Simulation summary

Q: What does DFT-r2SCAN give for a (01-12)-oriented surface of rhombohedral Ca3Ag2Al7 (space group R-3m, #166)?
A: The surface energy is 1.0 J/m2.

Q: What does r2SCAN+rVV10 with HSE06 band edges give for the cotunnite-type BaH2(001)/tetragonal Ga2Te5(100) heterointerface, coincidence cell 2?
A: The valence offset (film less substrate) is 0.660 eV and the conduction offset (film less substrate) is 3.05 eV.

Experimentally, SiC (cubic, F-43m) at ambient pressure has a smallest direct gap of 6.0 eV (300 K).
Q: What does B3LYP give for orthorhombic SiC (space group Imm2, #44) (at 2 GPa)?
A: The computed smallest direct gap is 3.181 eV.

Q: What does DFT-HSE06 give for orthorhombic NiSbSe (space group Pmn2_1, #31)?
A: The sizes of the largest moments within atomic spheres (Ni) is 0.98 μB.